DFT results

## CsSnF3 (Pm-3m)
DFT (PBEsol) results
cell volume V: 104.8 Å³
number of formula units Z: 1

## RbMoTeO6 (P-31c)
DFT (PBEsol) results
volume of the unit cell (Z = 2): 303.8 Å³
volume per atom: 16.88 Å³

## LiNb2O4 (P-3m1)
r2SCAN meta-GGA results
cell volume (7 atoms): 76.37 Å³

## ZnIn4P4S (R3m)
r2SCAN meta-GGA results
unit cell volume (hexagonal axes): 740.3 Å³
number of atoms in the cell: 30

## indium nitride (InN)
PBE+D3(BJ) results
unit-cell volume (Z = 2): 63.11 Å³
volume per atom: 15.78 Å³

## HgCdTe2 (P3m1)
rVV10 results
conventional cell volume (8 atoms): 258.0 Å³

## Na3Mo(PO4)2 (P-3m1)
r2SCAN+U results
cell volume (14 atoms): 168.1 Å³

## thallium titanyl phosphate (TlTiO(PO4)) (Pna21)
B3LYP results
unit cell volume (Z = 8): 917.8 Å³

## Pt3Ga2Al3Si (I-4m2)
r2SCAN meta-GGA results
conventional cell volume: 304.4 Å³
number of formula units Z: 2

## Pb2SSe (P3m1)
DFT (PBEsol) results
volume of the unit cell: 109.8 Å³
number of formula units Z: 1

## Nb3IrRu2 (P4/mmm)
vdW-DF2 results
unit cell volume: 103.4 Å³
number of formula units Z: 1
volume per atom: 17.23 Å³

## La2YPt2 (P4/mbm)
DFT (PBE) results
cell volume (Z = 2): 263.8 Å³

## Ru2N (R-3m)
PET-MAD-S 1.6 (machine-learned potential) results
cell volume V (hexagonal axes): 97.89 Å³
number of atoms in the cell: 9
volume per atom: 10.88 Å³

## Y4Ni4Ga (C2/m)
SevenNet-0 (machine-learned potential) results
unit cell volume (Z = 2): 349.8 Å³
volume per atom: 19.43 Å³

## Co2PtCuAl2 (P-4m2)
MACE-MPA-0 (machine-learned potential) results
volume of the unit cell (6 atoms): 94.25 Å³

## rubidium molybdate (Rb2MoO4) (C2/m)
r2SCAN meta-GGA results
unit cell volume: 567.0 Å³
number of atoms in the cell: 28

## Ca2LaSiP (P4mm)
SevenNet-0 (machine-learned potential) results
unit cell volume: 163.4 Å³
number of atoms in the cell: 5

## In3Ga3Se4Te2 (Cm)
PET-MAD-S 1.6+D3(BJ) (machine-learned potential) results
volume of the unit cell: 692.0 Å³
number of formula units Z: 2
volume per atom: 28.83 Å³

## TiNiAl4 (Amm2)
DFT (PBEsol) results
conventional cell volume (12 atoms): 172.3 Å³
volume per atom: 14.36 Å³

## BaLa2O2 (I4/mmm)
r2SCAN meta-GGA results
unit-cell volume: 347.2 Å³
number of formula units Z: 2
volume per atom: 34.72 Å³

## silicon-III
r2SCAN meta-GGA results
unit cell volume: 293.8 Å³
number of atoms in the cell: 16

## In2AlAs3 (P3m1)
DFT (PBE) results
unit cell volume (12 atoms): 329.9 Å³

## cobalt(II) fluoride (CoF2) (P42/mnm)
r2SCAN0 results
volume of the conventional unit cell: 68.94 Å³
number of formula units Z: 2
volume per atom: 11.49 Å³

## Ga3P2As (I-4m2)
PET-OMat-S (machine-learned potential) results
unit cell volume: 261.6 Å³
number of atoms in the cell: 12